Computed values

Q: What does DFT (r2SCAN) give for CsReO2Cl4 (P21/c)?
A: The r2SCAN Eg w/o SOC is 1.77 eV.

Q: What does hybrid DFT (HSE06) give for rhombohedral BiAuS2 (R-3m)?
A: The theoretical Eg^dir is 2.40 eV, the theoretical fundamental gap including spin–orbit effects is 0.80 eV and the theoretical minimum direct band gap with spin-orbit coupling is 1.66 eV.

Task: estimate the r2SCAN+rVV10 with HSE06 band edges result for Ag vacancy in chalcopyrite AgGaSe2 (I-42d) (in the growth that favours it most).
Answer: E_f(q = 0, EF = E_VBM) 0.64 eV and E_f(q = -1, EF = E_VBM) 0.69 eV

Task: estimate the hybrid DFT (HSE06) result for NaNi2(SeO4)2(OH)·H2O (Cm).
Answer: max. abs. magnetic moment per Ni atom (within atomic spheres) 1.72 μ_B

Task: estimate the DFT (r2SCAN) result for monoclinic ordered Ba0.75Ca0.25Ga (C2/m).
Answer: net spin moment 0.05 μ_B/atom

Q: What does DFT (r2SCAN) give for orthorhombic ordered In0.8Ga0.2N (Imm2)?
A: The lowest zone-centre optic mode frequency (negative when imaginary) is 77.94 cm-1.

Q: What does DFT (r2SCAN) give for trigonal VTi2Si3C6 (P3m1) (external pressure of 2 GPa)?
A: The volume per atom is 11.3 Å^3/atom.

Q: What does r2SCAN+rVV10 with HSE06 band edges give for single-layer HfS2 contacted by VTe2 (remark: this method failed a lab check: a barrier's change between two contacts, against spectra)?
A: The Ec − EF at the interface is 0.274 eV and the EF − Ev at the interface is 1.779 eV.

Q: What does hybrid DFT (HSE06) give for hexagonal GdHS (P63/mmc)?
A: The theoretical energy band gap is 2.86 eV.

Task: estimate the DFT (r2SCAN) result for tetragonal La4Fe3In16 (P4/mmm).
Answer: number of electrons in occupied 5s states per In atom 1.1, occupied In 5s band center relative to the Fermi level -5.56 eV, number of electrons in occupied 5p states per In atom 2.0 and occupied In 5p band center relative to the Fermi level -2.86 eV

Task: estimate the r2SCAN+rVV10 result for triclinic C14H14CuN4O8 (P-1).
Answer: ⟨V_Bader⟩(Cu) 11.4 Å^3, ⟨V_Bader⟩(C) 7.8 Å^3, ⟨V_Bader⟩(O) 15.8 Å^3, ⟨V_Bader⟩(N) 10.6 Å^3 and ⟨V_Bader⟩(H) 4.9 Å^3

Task: estimate the DFT (r2SCAN) result for the Mössbauer hyperfine parameters of 119Sn in hexagonal ScNi6Sn6 (P6/mmm).
Answer: average isomer shift relative to CaSnO3 or SnO2 1.73 mm/s

Task: estimate the r2SCAN+rVV10 with HSE06 band edges result for Zr-site Nb in tetragonal ZrOTe (P4/nmm).
Answer: emission FWHM at room temperature for electron capture in charge state +1 0.27 eV

Q: What does r2SCANh give for orthorhombic Zn2AlO2N (Cmc21)?
A: The ΔEf is -1.72 eV/atom.

Task: estimate the DFT (r2SCAN) result for hexagonal Y3Mg3Pt2Cu (P-62m).
Answer: G-modulus 26.6 GPa, modulus of elasticity in tension 72.0 GPa, Poisson ratio (ν) 0.35, theoretical density 6.91 g/cc, modulus of hydrostatic compression 81.3 GPa and elastic anisotropy index Aᵁ 0.44

Task: estimate the DFT (r2SCAN) result for orthorhombic Ti2AuZn3 (Fmmm).
Answer: density of states at the Fermi level 0.44 per eV per atom